Simulation summary

Within HSE06, LiCeCuCl6 (P-1) is found to have a largest unsigned sphere-projected magnetic moment among cerium sites of 0.97 μ_B and a largest unsigned sphere-projected magnetic moment among copper sites of 0.68 μ_B.
Within HSE06, Mn3BaO6 (C2/m, monoclinic) is found to have a largest unsigned sphere-projected magnetic moment among manganese sites of 3.35 μ_B.
Within HSE06, ScCo3K2F12 (C2/m, monoclinic) is found to have a largest unsigned sphere-projected magnetic moment among cobalt sites of 3.19 μ_B.
Within HSE06, Tc2Cs5N6 (C2/c, monoclinic) is found to have a largest unsigned sphere-projected magnetic moment among technetium sites of 0.18 μ_B.
FeSe3O9 (Cc, monoclinic) was studied in HSE06, where its largest unsigned sphere-projected magnetic moment among iron sites equals 3.47 μ_B.
CoTlCsCl4 (P21/m, monoclinic) was studied in HSE06, where its largest unsigned sphere-projected magnetic moment among cobalt sites equals 2.58 μ_B.
Within HSE06, Ce2TlLiBr8 (P2/m, monoclinic) is found to have a largest unsigned sphere-projected magnetic moment among cerium sites of 0.99 μ_B.
Rb3Cu2F7 (I4/mmm) was studied in HSE06, where its largest unsigned sphere-projected magnetic moment among copper sites equals 0.84 μ_B.
Within HSE06, Rb3Ca(PO4)2 (C2/m) is found to have a largest unsigned sphere-projected magnetic moment among oxygen sites of 0.29 μ_B.
VMnMg30O32 (P4/mmm, tetragonal) was studied in HSE06, where its largest unsigned sphere-projected magnetic moment among manganese sites equals 4.21 μ_B and its largest unsigned sphere-projected magnetic moment among vanadium sites equals 2.23 μ_B.
Within HSE06, WCoMg2O6 (P21/c, monoclinic) is found to have a largest unsigned sphere-projected magnetic moment among cobalt sites of 2.58 μ_B.
Within HSE06, LiMn3Cl8 (C2/m) is found to have a largest unsigned sphere-projected magnetic moment among manganese sites of 4.45 μ_B and a largest unsigned sphere-projected magnetic moment among chlorine sites of 0.10 μ_B.
Within HSE06, CaTiV(PO4)3 (Cc) is found to have a largest unsigned sphere-projected magnetic moment among vanadium sites of 1.51 μ_B.
IrNaCl6 (C2/c, monoclinic) was studied in HSE06, where its largest unsigned sphere-projected magnetic moment among iridium sites equals 0.95 μ_B and its largest unsigned sphere-projected magnetic moment among chlorine sites equals 0.13 μ_B.
Rb2NbBr2Cl4 (I4/mmm) was studied in HSE06, where its largest unsigned sphere-projected magnetic moment among niobium sites equals 0.64 μ_B.
Co3CuTl2F12 (P1, triclinic) was studied in HSE06, where its largest unsigned sphere-projected magnetic moment among cobalt sites equals 3.17 μ_B, its largest unsigned sphere-projected magnetic moment among copper sites equals 0.82 μ_B and its largest unsigned sphere-projected magnetic moment among fluorine sites equals 0.15 μ_B.
Within HSE06, RhMnLa2O6 (C2/m, monoclinic) is found to have a largest unsigned sphere-projected magnetic moment among manganese sites of 3.30 μ_B.
Mo2BiF11 (Ibam, orthorhombic) was studied in HSE06, where its largest unsigned sphere-projected magnetic moment among molybdenum sites equals 1.14 μ_B.
Within HSE06, FeTlP3O9 (P1, triclinic) is found to have a largest unsigned sphere-projected magnetic moment among iron sites of 3.51 μ_B.
Within HSE06, CrCuF5 (C2/m, monoclinic) is found to have a largest unsigned sphere-projected magnetic moment among chromium sites of 2.42 μ_B and a largest unsigned sphere-projected magnetic moment among copper sites of 0.82 μ_B.
Within HSE06, MnMgF4 (Cmmm, orthorhombic) is found to have a largest unsigned sphere-projected magnetic moment among manganese sites of 4.28 μ_B.
RuCoCsCl6 (C2, monoclinic) was studied in HSE06, where its largest unsigned sphere-projected magnetic moment among cobalt sites equals 2.68 μ_B and its largest unsigned sphere-projected magnetic moment among ruthenium sites equals 0.75 μ_B.
Within HSE06, Ti3ICl7 (Cm, monoclinic) is found to have a largest unsigned sphere-projected magnetic moment among titanium sites of 1.14 μ_B.
Within HSE06, ULiRbCl5 (C2/c, monoclinic) is found to have a largest unsigned sphere-projected magnetic moment among uranium sites of 2.72 μ_B.
Within HSE06, KFe2Cl6 (P-1) is found to have a largest unsigned sphere-projected magnetic moment among iron sites of 3.97 μ_B and a largest unsigned sphere-projected magnetic moment among chlorine sites of 0.17 μ_B.
Ga6Ba5 (P63/mcm, hexagonal) was studied in HSE06, where its largest unsigned sphere-projected magnetic moment among barium sites equals 0.12 μ_B.
FeCo2F8 (Fmm2, orthorhombic) was studied in HSE06, where its largest unsigned sphere-projected magnetic moment among iron sites equals 4.06 μ_B, its largest unsigned sphere-projected magnetic moment among cobalt sites equals 3.18 μ_B and its largest unsigned sphere-projected magnetic moment among fluorine sites equals 0.10 μ_B.
Mn2AgK3Br8 (P-3m1, trigonal) was studied in HSE06, where its largest unsigned sphere-projected magnetic moment among manganese sites equals 4.36 μ_B.
Within HSE06, ZrAlSr2S5 (Cmc21, orthorhombic) is found to have a largest unsigned sphere-projected magnetic moment among zirconium sites of 0.14 μ_B.
Mn5Si2O10 (P21/c) was studied in HSE06, where its largest unsigned sphere-projected magnetic moment among manganese sites equals 4.20 μ_B.
Within HSE06, Mn3K2F8 (C2/m, monoclinic) is found to have a largest unsigned sphere-projected magnetic moment among manganese sites of 4.26 μ_B.
MnCsHP3O10 (C2, monoclinic) was studied in HSE06, where its largest unsigned sphere-projected magnetic moment among manganese sites equals 3.35 μ_B.